Calculated properties

## InAl4As3Sb2 in Imm2
r2SCAN results
lowest q = 0 optical phonon frequency ν$_{opt}$ (minus sign if imaginary): 52.84 1/cm
average linear CTE at 300 K: 4.220 10⁻⁶/K
macroscopic Grüneisen parameter at 300 K: 0.565
heat capacity C$_p$ at 300 K: 227.0 J/(mol K)
entropy at 298.15 K: 319.4 J/(mol K)